Calculated properties

When monoclinic Yb2Te4O11 (C2/c) is calculated with DFT (r2SCAN), the mean Bader charge (Yb) is 2.25 e, the mean Bader charge (Te) is 2.36 e and the mean Bader charge (O) is -1.27 e. We ran DFT (r2SCAN) on famatinite Cu3SbS4 (I-42m) and found that its nearest neighbours (Cu–S) is 2.29 Å and its nearest neighbours (Sb–S) is 2.44 Å. We ran r²SCAN+rVV10 on Ba2IrN (I-42d) and found that its plasma frequency is 3.41 eV, its rms Fermi velocity is 4.83 ×10⁵ m/s, its resistivity times mean free path is 23.2 ×10⁻¹⁶ Ω m², its lowest plasma frequency is 1.73 eV, its highest plasma frequency is 5.38 eV and its resistivity times mean free path along best axis is 10.8 ×10⁻¹⁶ Ω m². We ran r²SCAN shifted to the HSE06 gap on rhombohedral CePaO4 (R-3m) and found that its refractive index at 589 nm (across c) is 2.91 and its refractive index at 589 nm (along c) is 3.00. We ran DFT (r2SCAN) on triclinic Al3Si2O7(OH)3 (P-1) and found that its energy above hull is 11 meV/atom, its cohesive energy is 5.75 eV/atom and its density is 3.23 g/cm³. Experiment gives Al3Si2O7(OH)3 (phase pi) a density of 3.23 g/cm³. We ran hybrid DFT (HSE06) on F_S in orthorhombic Ta2Ni3S8 (Pbam) (4h site at (0.08, 0.36, 0.5)) (remark: further charges may be stable) and found that its transition level above valence band (+1/0) is 0.30 eV and its transition level below conduction band (+1/0) is 0.79 eV. We ran hybrid DFT (HSE06) on orthorhombic MgAg2SnTe4 (Aem2) and found that its density is 5.345 g/cm³, its mean distance to the nearest neighbour is 2.774 Å, its lattice constant a is 9.183 Å, its lattice constant b is 9.212 Å and its lattice constant c is 12.77 Å. When MoPt14Zn (P4/mmm) is calculated with DFT (r2SCAN), the plasma frequency is 3.98 eV, the rms Fermi velocity is 2.98 ×10⁵ m/s, the resistivity times mean free path is 10.5 ×10⁻¹⁶ Ω m², the lowest plasma frequency is 3.22 eV, the highest plasma frequency is 4.31 eV and the resistivity times mean free path along best axis is 9.31 ×10⁻¹⁶ Ω m².